DFT results

compound	symmetry	functional	mean atomic volume [A^3/atom]
YNi₃CuAl	No. 10	r2SCAN	14
Rh₂IrAl₈	No. 8	r2SCAN	15